1. Na in an interfacial interstitial site of the Si$_{0.75}$Ge$_{0.25}$/Si(110) heterostructure, 0.6×10¹⁴ per cm²: r2SCAN (remark: the alloy is an ordered stand-in) E(impurity at interface) − E(impurity in bulk Si) -0.17 eV, interface segregation energy with respect to a bulk-like site in Si$_{0.75}$Ge$_{0.25}$ 0.02 eV
2. Si$_{0.5}$Ge$_{0.5}$/Si(001) heterostructure with an interfacial Ge or Si atom replaced by As, 1.69×10¹⁴ per cm²: r2SCAN (remark: the alloy is an ordered stand-in) E(impurity at interface) − E(impurity in bulk Si) 0.01 eV, interface segregation energy with respect to a bulk-like site in Si$_{0.5}$Ge$_{0.5}$ -0.08 eV, partition energy in Si$_{0.5}$Ge$_{0.5}$ relative to Si 0.09 eV
3. In replacing Si at the interface between C49-TiSi$_{2}$(021) and Si(110), 0.6×10¹⁴ per cm²: r2SCAN (remark: the contact is strongly strained; the reference site may not be converged; an idealized interface; this method failed its lab check) E(impurity at interface) − E(impurity in bulk Si) -1.32 eV, energy change on moving the dopant from bulk C49-TiSi$_{2}$ to the interface -0.82 eV
4. Zn_Ge or Zn_Si at the interface between Si and the Si$_{0.75}$Ge$_{0.25}$(001) substrate, 1.66×10¹⁴ per cm²: HSE06 (remark: the alloy is an ordered stand-in) interface segregation energy with respect to a bulk-like site in Si$_{0.75}$Ge$_{0.25}$ -0.07 eV, E(impurity at interface) − E(impurity in bulk Si) -0.33 eV, partition energy ΔE (in Si − in Si$_{0.75}$Ge$_{0.25}$) 0.26 eV
5. substitutional Al on the Si site at the Ti$_{5}$Si$_{3}$(0001)/Si(111) interface, 1.95×10¹⁴ per cm²: r2SCAN (remark: another sort of site lies lower; the contact is strongly strained; an idealized interface; this method failed its lab check) E(impurity at interface) − E(impurity in bulk Si) -1.24 eV, interface segregation energy with respect to a bulk-like site in Ti$_{5}$Si$_{3}$ -1.31 eV, partition energy in Ti$_{5}$Si$_{3}$ relative to Si 0.07 eV